hexagonal Zr2CoAs2 (zirconium cobalt arsenide) in No. 194 was studied in revTPSS (remark: doubtful), where its spin polarisation near the Fermi level equals -22.16 %. tetragonal Fr2CuCl5 (francium copper chloride) in No. 123 was studied in PBEsol, where its spin polarisation near the Fermi level equals 43.86 % and its largest spin moment on one atom equals 0.288 μB. Within PBEsol, tetragonal V2CoNiSi2 (vanadium cobalt nickel silicide) in No. 115 (+0.5% biaxial strain in the (001) plane) (remark: doubtful) is found to have a spin polarisation near the Fermi level of 23.13 %.